Simulation summary

Calculations on Ce1 Rb1 Te2 in R3̄m with DFT (PBEsol) yield a cell volume (hexagonal axes) of 461.3 Å³ and a number of atoms in the cell of 12.

Calculations on Na2 Pa1 Se4 U1 in P2/m with r²SCAN+rVV10 yield a volume of the conventional unit cell (8 atoms) of 205.4 Å³ and a volume per atom of 25.68 Å³.

With DFT (LDA), we obtain for Bi2 O8 Sr3 in R3̄m a cell volume (hexagonal axes, Z = 3) of 628.5 Å³.

Calculations on B2 RhAl in Pm3̄m with r²SCAN+rVV10 yield a unit cell volume (2 atoms) of 26.22 Å³.

With DFT (r2SCAN), we obtain for Li3MgFe4As4 in Pmm2 a unit cell volume (12 atoms) of 189.7 Å³.

Calculations on Ba3 Hf1 O9 Sn2 in Cmmm with DFT (r2SCAN) yield a volume of the conventional unit cell of 427.1 Å³ and a number of formula units Z of 2.

Calculations on WO3 in P63 with DFT (PBEsol) yield a unit cell volume of 95.42 Å³, a number of formula units Z of 2 and a volume per atom of 11.93 Å³.

Calculations on S3 Se1 Zn4 in Amm2 with PET-OMAD-S+D3(BJ) (machine-learned potential) yield a cell volume of 310.2 Å³ and a number of atoms in the cell of 16.